crystal	space group	functional	result
rhombohedral InGaPSb	No. 160	PET-OMAD-S (machine-learned potential)	conventional cell volume (hexagonal axes) 645.3 Å³; number of formula units Z 6
tetragonal MgZn₃Se₄	No. 121	DFT-PBEsol	unit-cell volume 373.1 Å³; number of formula units Z 2
orthorhombic CeCoIrB₂C	No. 22	MACE-MPA-0 (machine-learned potential)	cell volume 282.7 Å³; number of atoms in the cell 24
tetragonal Co₄Nb₃V	No. 139	PET-OMat-S (machine-learned potential)	cell volume V (16 atoms) 218.3 Å³